Calculated properties

Crystal	Space group	Functional	Result
Cu3ScSe3	R-3, #148	r2SCAN	average Cu Bader charge 0.39 e; average Sc Bader charge 1.74 e; average Se Bader charge -0.97 e
Ca8RhBi2	C2/m, #12	r2SCAN	average Ca Bader charge 1.11 e; average Rh Bader charge -4.09 e; average Bi Bader charge -2.38 e
SrAuAl	P-6m2, #187	r2SCAN	average Sr Bader charge 1.40 e; average Au Bader charge -2.23 e; average Al Bader charge 0.83 e
MgNiGe2O6	C2/c, #15	r2SCAN+U	average Mg Bader charge 1.77 e; average Ni Bader charge 1.39 e; average Ge Bader charge 2.47 e; average O Bader charge -1.35 e
Y2Ag3ScTe6	C2/m, #12	r2SCAN+rVV10	average Ag Bader charge 0.28 e; average Y Bader charge 1.84 e; average Sc Bader charge 1.69 e; average Te Bader charge -1.03 e
TaRhGa	P63/mmc	r2SCAN	average Ta Bader charge 1.03 e; average Rh Bader charge -1.07 e; average Ga Bader charge 0.03 e
Sr7CaCo4Fe4O24	R3m, #160	r2SCAN+U	average Sr Bader charge 1.63 e; average Ca Bader charge 1.65 e; average Co Bader charge 1.77 e; average Fe Bader charge 1.97 e; average O Bader charge -1.17 e
Y8Ge5Te	I-4, #82	r2SCAN	average Y Bader charge 1.56 e; average Ge Bader charge -2.19 e; average Te Bader charge -1.58 e